First-principles data

With r2SCAN+rVV10, we obtain for monoclinic gold vanadium telluride (AuVTe4) (space group P2_1/c) an Au 5d orbital occupancy per atom of 9.7, a gold 5d band centre (filled states only, Fermi level at zero) of -4.47 eV, a V 3d orbital occupancy per atom of 3.9, a vanadium 3d band centre (filled states only, Fermi level at zero) of -1.58 eV, a Te 5s orbital occupancy per atom of 1.9 and a tellurium 5s band centre (filled states only, Fermi level at zero) of -11.84 eV.

Calculations on orthorhombic CaMgIr intermetallic (space group Pnma) with r²SCAN yield a Bader volume averaged over Ca sites of 13.8 Å3, a Bader volume averaged over Mg sites of 6.9 Å3 and a Bader volume averaged over Ir sites of 41.4 Å3.

Calculations on C16H14N4O3S (space group P-1) with r2SCAN+rVV10 yield a hole effective mass along a direction 13° from [110] of 10 m_0 and a hole effective mass along a direction 9° from [1−10] of 14 m_0.

With r²SCAN, we obtain for Ba replacing Zr (BaZr) in O-Zr glass (33.3 at.% Zr, balance O) (arithmetic mean over sites) (remark: the same calculation in HSE06 failed its lab check; a learned potential made the glass) a (0/−) level relative to the valence band maximum of 1.07 eV, a (−/2−) level relative to the valence band maximum of 0.78 eV and a (0/2−) level relative to the valence band maximum of 0.92 eV.

With r²SCAN, we obtain for a (100)-oriented surface of orthorhombic tungsten nitride (W8N) (space group Fmm2) an E_surf of 1.84 J/m².

Calculations on tetragonal Ca4GeS5 (space group I4) with r²SCAN yield a frequency of the strongest Raman-active phonon of 257 cm-1, a percentage contribution of the strongest mode to the total integrated Raman intensity of 28, an absolute Raman scattering efficiency of the strongest line of 1200 ×10⁻⁹ per cm per sr, a sum of the scattering efficiencies of all Raman lines of 4500 ×10⁻⁹ per cm per sr and an average electronic permittivity ε_el of 5.67.

With r²SCAN, we obtain for K6ZnF12 (space group R-3) an electronic DOS at the Fermi energy of 0.57 per eV per atom.

Calculations on trigonal Sn4Ge7Si (space group P3m1) (-3% isotropic strain within the (0001) plane) with PBEsol yield a lowest zone-center optical phonon frequency (negative if imaginary) of 23.00 cm-1.

Calculations on monoclinic chromium hafnium tantalum carbide (Cr3Hf2Ta3C8) (space group P2/m) (uniaxially strained by +3% along [001]) with HSE06 yield a density of states N(E) averaged over approximately E_F ± 0.4 eV of 0.181 states/eV per atom, a spin polarization around the Fermi energy of 30.56 % and a largest atomic spin magnetic moment of 2.462 Bohr magnetons.

With r2SCAN+rVV10, we obtain for the Al(100)/1L antimonene contact an unrelaxed work of adhesion of 0.550 J/m², an interlayer spacing at the contact of 2.648 Å and a work function Φ of the contact of 4.448 eV.

Calculations on In0.57Ga0.33Si0.1O1.55 glass with r2SCAN+rVV10 (remark: a learned potential made the glass) yield an average Born dynamical charge of gallium of 2.96 e, an average Born dynamical charge of indium of 3.23 e, an average Born dynamical charge of oxygen of -2.03 e and an average Born dynamical charge of silicon of 3.26 e.

With r²SCAN, we obtain for monoclinic lanthanum silver silicide (La2AgSi2) (space group C2/m) (remark: metallic, and in good metals electrons carry most of the heat) a B/G ratio of 1.79, a longitudinal wave velocity of 4.55 km/s, a v_t of 2.57 km/s, a mean acoustic wave velocity of 2.86 km/s, a T_D of 293 K and a minimal lattice thermal conductivity (k_min) of 0.64 W m-1 K-1.

With r2SCAN+rVV10, we obtain for monoclinic silver vanadium telluride (AgVTe4) (space group C2/m) a principal EFG component V_zz at the Ag site of -12.9 ×10²¹ V/m², an electric field gradient asymmetry η at the silver nucleus of 0.02, a principal EFG component V_zz at the V site of -5.08 ×10²¹ V/m², an electric field gradient asymmetry η at the vanadium nucleus of 0.42, a magnitude of C_Q(V) of 6.39 MHz and a highest V NQR frequency of 1.34 MHz.

With r²SCAN, we obtain for tetragonal magnesium palladium antimonide (MgPd15Sb4) (space group P4/mmm) an average Bader charge of Mg of 1.60 e, an average Bader charge of Pd of -0.28 e and an average Bader charge of Sb of 0.65 e.

With HSE06+D3, we obtain for a two-dimensional structure of monoclinic SnZrSSe3 (space group Pm) (2-layer) (remark: doubtful) a surface EA of 5.17 eV.

With r2SCAN+rVV10 with HSE06 band edges, we obtain for Mg replacing Sc (MgSc) in orthorhombic ScCuBaTe2Se (space group Cmcm) (under the most favorable growth conditions for the defect) a ΔH_f (E_F = E_VBM + E_g/2) of 0.28 eV.

With PBEsol + spin-orbit coupling, we obtain for L21 AlHfCu2 an intraband plasma frequency Ω_p of 5.7 eV, an rms Fermi velocity √⟨v_F²⟩ of 0.76 ×10⁶ m/s, a N(E_F) for both spins of 0.31 per eV per atom, a λ of 0.33, an electron–phonon transport coupling constant λ_tr of 0.38 and a λ_tr-weighted median phonon energy of 9.7 meV.

Calculations on Nb6CuGa (space group Pm-3) with r²SCAN yield an absorption cross section per unit volume of a small sphere in water from 400 to 700 nm of 11 μm²/μm³ and an absorption cross section per unit volume of a small sphere in water from 700 to 1350 nm of 3.6 μm²/μm³.

Calculations on a neutral O interstitial (O_i) in cubic ZrMnZn4 intermetallic (space group F-43m) (24 atoms/cell) with HSE12 yield a density of states N(E) averaged over approximately E_F ± 0.4 eV of 0.323 states/eV per atom, a spin polarization around the Fermi energy of -17.65 %, a net spin magnetization integrated over the cell of 8.21 Bohr magnetons and a largest atomic spin magnetic moment of 4.199 Bohr magnetons.

With r2SCAN+rVV10, we obtain for HfZrCoNi (space group Amm2) a V/N of 15.8 A^3/atom.

With r²SCAN, we obtain for orthorhombic Zn2Au2YLa2Si4 (space group Immm) a La 5d orbital occupancy per atom of 2.5, a lanthanum 5d band centre (filled states only, Fermi level at zero) of -2.42 eV, a La 4f orbital occupancy per atom of 0.2, a lanthanum 4f band centre (filled states only, Fermi level at zero) of -2.04 eV, an Y 4d orbital occupancy per atom of 2.1 and an yttrium 4d band centre (filled states only, Fermi level at zero) of -2.13 eV.

Calculations on trigonal barium bismuth manganese oxide (Ba3Bi2MnO9) (space group P-3m1) with r2SCAN+U yield a Mn-projected spin moment magnitude from a calculation with spin-orbit coupling of 3.27 Bohr magnetons.

Calculations on p-type transport in monoclinic ZnSr2TeO6 (space group C2/m) with HSE06 + spin-orbit coupling yield a thermoelectric power at 600 K and a carrier density of 1e+18 cm⁻³ of 795 μV K⁻¹, a thermoelectric power at 600 K and a carrier density of 1e+19 cm⁻³ of 597 μV K⁻¹, a thermoelectric power at 600 K and a carrier density of 1e+20 cm⁻³ of 399 μV K⁻¹ and a thermoelectric power at 600 K and a carrier density of 1e+21 cm⁻³ of 207 μV K⁻¹.

With PBE0, we obtain for monoclinic CdSiPAs (space group Cc) a calculated VBM–CBM gap of 2.54 eV.

Calculations on rhombohedral palladium monotelluride (space group R3m) with r²SCAN yield a plasma frequency of 3.68 eV, a Fermi-surface rms average of v_F of 5.31 ×10⁵ m/s, a ρλ of 21.0 ×10⁻¹⁶ Ω m², a lowest plasma frequency ω_p of 2.55 eV, a largest principal value of ω_p of 5.26 eV and a ρ_0λ along the best axis of 11.5 ×10⁻¹⁶ Ω m².

Calculations on RbAgPtBr6 (space group P312) with r2SCAN+rVV10 yield an E(VB) − E(VB−1) of 0.00 eV.

Calculations on tetragonal titanium manganese gallium hydride (Ti3Mn4GaH) (space group P4/mmm) (double counting: fixed, bands: r2scan, kelvin: 600) with r2SCAN+DMFT at 600 K with a fixed double counting, paramagnetic yield a DMFT spectral gap in the paramagnetic state of 0.0 eV and a maximum root-mean-square z component of the instantaneous local moment in DMFT of 2.62 Bohr magnetons.

Calculations on tetragonal scandium cobalt arsenide (ScCoAs2) (space group P4/nmm) with r²SCAN yield an average Bader charge of Sc of 1.61 e, an average Bader charge of Co of -0.08 e and an average Bader charge of As of -0.77 e.

Calculations on orthorhombic YSe2S (space group Cmcm) with r2SCAN+rVV10 yield a λ at the reflectance dip of 430 nm and a reflectivity at the dip wavelength of 42 %.

With r²SCAN, we obtain for rhombohedral palladium telluride (Pd6Te) (space group R-3m) a magnetic moment per atom of 0.00 μ_B/atom.

With TM, we obtain for trigonal vanadium molybdenum oxide (V2MoO6) (space group P-31m) (+1.2% isotropic strain within the (0001) plane) a magnetic moment per atom of 0.44 μ_B/atom.

Calculations on SiSe2 (space group P21/c) (at 600 K) with r2SCAN+rVV10 yield a median mean free path (MFP) of heat-conducting phonons of 11 nm, a κ-weighted median phonon speed of 1.5 km/s and a τ_median of heat-conducting phonons of 6.1 ps.